Computed values

## C17H11NdO11 (P-1, no. 2)
r2SCAN+rVV10 results
CB effective mass mn* within the layers: 12 m_0
electron DOS mass mde: 7.2 m_0
effective density of states at the conduction band edge at room temperature: 4.8e+20 cm⁻³
splitting between the lowest and second-lowest conduction bands: 0.04 eV
effective hole mass: 9.8 m_0
in-plane mh*: 7.8 m_0

## LiAt·H2O (Pmma, no. 51)
r2SCAN+rVV10 results
CB effective mass mn* within the layers: 0.30 m_0
electron DOS mass mde: 0.27 m_0
effective density of states at the conduction band edge at room temperature: 3.5e+18 cm⁻³
splitting between the lowest and second-lowest conduction bands: 0.51 eV
effective hole mass: 0.73 m_0
in-plane mh*: 0.79 m_0

## HoTeI (Pmmn, no. 59)
r2SCAN+rVV10 results
CB effective mass mn* within the layers: 0.58 m_0
electron DOS mass mde: 1.5 m_0
effective density of states at the conduction band edge at room temperature: 4.5e+19 cm⁻³
splitting between the lowest and second-lowest conduction bands: 0.00 eV
effective hole mass: 0.52 m_0
in-plane mh*: 0.35 m_0

## In2(C2O4)(SeO3)2·4H2O (P-1, no. 2)
r2SCAN+rVV10 results
CB effective mass mn* within the layers: 9.9 m_0
electron DOS mass mde: 6.9 m_0
effective density of states at the conduction band edge at room temperature: 4.5e+20 cm⁻³
splitting between the lowest and second-lowest conduction bands: 0.81 eV
effective hole mass: 2.5 m_0
in-plane mh*: 4.1 m_0